{"formula": "tetragonal Pd₅BiSb", "sg": "P4/mmm", "xc": "r²SCAN", "average Bader volume of Pd [Å3]": 17.8, "average Bader volume of Bi [Å3]": 19.7, "average Bader volume of Sb [Å3]": 17.9}
{"formula": "monoclinic La₆CS₅", "sg": "C2/m", "xc": "r²SCAN", "average Bader volume of La [Å3]": 22.5, "average Bader volume of C [Å3]": 22.2, "average Bader volume of S [Å3]": 28.5}
{"formula": "orthorhombic Rh₂Ge", "sg": "Pnma", "xc": "r²SCAN", "average Bader volume of Rh [Å3]": 15.0, "average Bader volume of Ge [Å3]": 11.7}
{"formula": "tetragonal ordered Cr₂Ga₀.₅Al₀.₅", "sg": "P4/mmm", "xc": "r²SCAN", "average Bader volume of Cr [Å3]": 13.3, "average Bader volume of Ga [Å3]": 15.5, "average Bader volume of Al [Å3]": 11.9}
{"formula": "monoclinic Ca₂PdAu", "sg": "P2₁/m", "xc": "r²SCAN", "average Bader volume of Ca [Å3]": 14.7, "average Bader volume of Pd [Å3]": 32.8, "average Bader volume of Au [Å3]": 34.8}
{"formula": "RbSrTiBr6", "sg": "Cc", "xc": "r2SCAN+U+rVV10", "average Bader volume of Rb [Å3]": 27.6, "average Bader volume of Sr [Å3]": 21.4, "average Bader volume of Ti [Å3]": 10.4, "average Bader volume of Br [Å3]": 37.2}
{"formula": "triclinic C₁₀H₇F₂MnO₂", "sg": "P1̄", "xc": "r2SCAN+rVV10", "average Bader volume of Mn [Å3]": 8.5, "average Bader volume of H [Å3]": 6.2, "average Bader volume of C [Å3]": 10.2, "average Bader volume of O [Å3]": 19.3, "average Bader volume of F [Å3]": 15.1}
{"formula": "orthorhombic In₂GaI₃", "sg": "Immm", "xc": "r2SCAN+rVV10", "average Bader volume of In [Å3]": 31.5, "average Bader volume of Ga [Å3]": 25.4, "average Bader volume of I [Å3]": 47.6}
{"formula": "monoclinic Ca₂Co₂Si₂C", "sg": "C2/m", "xc": "r²SCAN", "average Bader volume of Ca [Å3]": 12.8, "average Bader volume of Co [Å3]": 14.7, "average Bader volume of Si [Å3]": 20.3, "average Bader volume of C [Å3]": 13.8}
{"formula": "monoclinic C₁₀H₁₂N₂O₃", "sg": "P2₁", "xc": "r2SCAN+rVV10", "average Bader volume of C [Å3]": 9.5, "average Bader volume of H [Å3]": 5.3, "average Bader volume of O [Å3]": 18.0, "average Bader volume of N [Å3]": 13.8}
{"formula": "Zr5Ru6Zn", "sg": "Immm", "xc": "r²SCAN", "average Bader volume of Zr [Å3]": 12.7, "average Bader volume of Ru [Å3]": 20.5, "average Bader volume of Zn [Å3]": 13.2}
{"formula": "hexagonal ZrSn₂", "sg": "P6₂22", "xc": "r²SCAN", "average Bader volume of Zr [Å3]": 16.9, "average Bader volume of Sn [Å3]": 25.7}
{"formula": "Na2SrOsCl8", "sg": "P2/m", "xc": "r2SCAN+rVV10", "average Bader volume of Na [Å3]": 9.4, "average Bader volume of Sr [Å3]": 19.4, "average Bader volume of Os [Å3]": 13.8, "average Bader volume of Cl [Å3]": 32.4}
{"formula": "monoclinic FrPdTe", "sg": "C2/m", "xc": "r2SCAN+rVV10", "average Bader volume of Fr [Å3]": 43.8, "average Bader volume of Pd [Å3]": 24.0, "average Bader volume of Te [Å3]": 41.8}
{"formula": "monoclinic Ho₄B₆O₁₅", "sg": "C2/c", "xc": "r²SCAN", "average Bader volume of Ho [Å3]": 12.8, "average Bader volume of B [Å3]": 1.2, "average Bader volume of O [Å3]": 11.8}
{"formula": "orthorhombic K₂Pd₃S₄", "sg": "Fddd", "xc": "r²SCAN", "average Bader volume of K [Å3]": 22.3, "average Bader volume of Pd [Å3]": 19.6, "average Bader volume of S [Å3]": 27.1}
{"formula": "Na2Pb3NpSe6", "sg": "C2/m", "xc": "r2SCAN+rVV10", "average Bader volume of Na [Å3]": 9.6, "average Bader volume of Pb [Å3]": 25.6, "average Bader volume of Np [Å3]": 20.6, "average Bader volume of Se [Å3]": 35.2}
{"formula": "trigonal BaIrTeO₆", "sg": "P312", "xc": "r²SCAN", "average Bader volume of Ba [Å3]": 26.1, "average Bader volume of Ir [Å3]": 12.7, "average Bader volume of Te [Å3]": 9.2, "average Bader volume of O [Å3]": 15.2}
{"formula": "triclinic CuSF", "sg": "P1̄", "xc": "r²SCAN", "average Bader volume of Cu [Å3]": 10.5, "average Bader volume of S [Å3]": 18.9, "average Bader volume of F [Å3]": 12.9}
{"formula": "monoclinic Ti₄Pd₃Al₂", "sg": "C2/m", "xc": "r²SCAN", "average Bader volume of Ti [Å3]": 11.6, "average Bader volume of Pd [Å3]": 22.4, "average Bader volume of Al [Å3]": 12.9}
{"formula": "tetragonal KNaEuNbO₅", "sg": "P4/nmm", "xc": "r²SCAN", "average Bader volume of K [Å3]": 19.9, "average Bader volume of Na [Å3]": 8.0, "average Bader volume of Eu [Å3]": 14.9, "average Bader volume of Nb [Å3]": 10.2, "average Bader volume of O [Å3]": 15.9}
{"formula": "triclinic C₈H₆N₄", "sg": "P1̄", "xc": "r2SCAN+rVV10", "average Bader volume of C [Å3]": 10.0, "average Bader volume of H [Å3]": 6.0, "average Bader volume of N [Å3]": 15.1}
{"formula": "LiPd2Sn2", "sg": "P-3m1", "xc": "r²SCAN", "average Bader volume of Li [Å3]": 3.5, "average Bader volume of Pd [Å3]": 22.6, "average Bader volume of Sn [Å3]": 22.7}
{"formula": "C6H2N3O7Tl", "sg": "P21/c", "xc": "r2SCAN+rVV10", "average Bader volume of Tl [Å3]": 27.4, "average Bader volume of C [Å3]": 9.0, "average Bader volume of O [Å3]": 15.2, "average Bader volume of N [Å3]": 7.2, "average Bader volume of H [Å3]": 4.7}